HSE06 + spin-orbit coupling gives In0.375Al0.625As/In0.5Al0.5As on InP(001) an Ec(In0.5Al0.5As) - Ec(In0.375Al0.625As) of -0.172 eV, an Ev(In0.375Al0.625As) - Ev(In0.5Al0.5As) of -0.010 eV, a calculated energy gap of In0.375Al0.625As of 1.611 eV and a calculated energy gap of In0.5Al0.5As of 1.429 eV.
r2SCAN gives copper arsenide (Cu2As) (P4/nmm, #129) an intraband plasma frequency of 6.26 eV, an RMS Fermi velocity of 8.11 ×10⁵ m/s, a ρλ of 10.5 ×10⁻¹⁶ Ω m², a lowest free-carrier plasma energy of 5.30 eV, a Drude plasma energy (maximum over directions) of 6.69 eV and a ρλ product along the best axis of 9.48 ×10⁻¹⁶ Ω m².
r2SCAN+rVV10 gives La6SbAs2S3 (C2/m, #12) a density of states at the Fermi level with spin-orbit coupling of 0.38 per eV per atom.
r2SCAN + spin-orbit coupling gives negative charge carriers (e⁻) in rubidium gold oxide (Rb7Au5O2) (Immm, #71) (remark: The undoped crystal's own electrons and holes change the coefficient by 10 μV/K or more up to 10¹⁸ per cm³ at 900 K, and the second set's often at heavier doping and lower temperature too. Those values hang on the gap, and on giving electrons and holes the same relaxation time. r2SCAN usually makes a gap too narrow) a highest power factor normalised by the relaxation time at 300 K of 5.3 ×10¹⁰ W/(m K² s), a highest power factor normalised by the relaxation time at 600 K of 15 ×10¹⁰ W/(m K² s) and a highest power factor normalised by the relaxation time at 900 K of 25 ×10¹⁰ W/(m K² s).
PBEsol+DMFT predicts that CoPtGeSi (Pmn2_1, #31) has a maximum long-time d-shell magnetic moment in the paramagnetic phase of 0.090 μB, a maximum instantaneous local moment of a d shell of 1.363 μB and a mass enhancement factor of 1.218.
r2SCAN+rVV10 gives cesium indium bromide (CsIn2Br3) (Pmc2_1, #26) an average QTAIM atomic volume of Cs of 38.6 Å^3, an average QTAIM atomic volume of In of 28.0 Å^3 and an average QTAIM atomic volume of Br of 40.0 Å^3.
r2SCAN gives ordered W0.75Mo0.25 (P2/m, #10) a free-carrier plasma energy without interband screening of 7.57 eV, a lowest principal unscreened plasma frequency of 7.48 eV, a lowest plasmon frequency of 10.59 eV, a solar energy absorption of an opaque layer of 37 %, a VLT (10 nm film) of 16 % and a width of the energy range where the principal components of Re ε differ in sign of 0.00 eV.
r2SCAN predicts that Mn2RhIr intermetallic (I4/mmm, #139) has a mean imaginary part of the interband dielectric function from 800 to 2500 nm of 35.